First-principles data

[hybrid DFT (HSE06)] monoclinic Cd₂Mg₂Se₃Te(301̄) surface in C2, monoclinic, terminated by Cd2Mg2Se3Te over Cd2Mg2Se3Te, from the bulk band edges: surface electron affinity χ = 4.0 eV
[DFT (r2SCAN)] tetragonal AlCu₂InS₄(110) surface in I4̄, tetragonal, terminated by CuInS₂ over S, from the bulk band edges: surface electron affinity χ = 4.2 eV
[DFT (r2SCAN)] YCuOSe in P4/nmm, (101) surface, ending in Y over CuO, from the bulk band edges: surface electron affinity χ = 1.4 eV
[DFT (r2SCAN)] Li4CaSb2 in R-3m, (10-11) surface, 7.9 Å film: surface electron affinity χ = 1.5 eV
[HISS] rhombohedral As₂GeTe₄ in R3̄m, rhombohedral, 2D form, number of layers: 2: surface electron affinity χ = 4.2 eV
[hybrid DFT (HSE06)] orthorhombic Gd₂IrO₆(001) surface in P2₁2₁2₁, orthorhombic, terminated by O over O, O and Ir, from the bulk band edges: surface electron affinity χ = 5.5 eV
[DFT (r2SCAN)] pyrite-type S₂Zn(110) surface, terminated by S2Zn (out of Zn2S2) over S, from the bulk band edges: surface electron affinity χ = 3.5 eV
[DFT (r2SCAN)] orthorhombic La₃O₇Sb(110) surface in Cmcm, orthorhombic, terminated by half a layer of O over O, from the bulk band edges: surface electron affinity χ = 2.0 eV
[hybrid DFT (HSE06)] Tl3NbSe4 in I-43m, (100) surface, ending in 2 Se over Tl3Nb, from the bulk band edges: surface electron affinity χ = 3.8 eV
[hybrid DFT (HSE06)] monoclinic O₇Si₂Ti₂(001) surface in C2/m, monoclinic, terminated by Si over O, from the bulk band edges: surface electron affinity χ = 2.6 eV
[DFT (PBEsol)] monoclinic As₄Ca₅P₄(010) surface in C2/m, monoclinic, t_film = 18.1 Å: surface electron affinity χ = 2.7 eV
[r2SCAN+rVV10] monoclinic C₆H₄Cl₂CuN₂S(001) surface in P2₁/m, monoclinic, terminated by 2 H over half a layer of C and C₂H₂, from the bulk band edges: surface electron affinity χ = 4.0 eV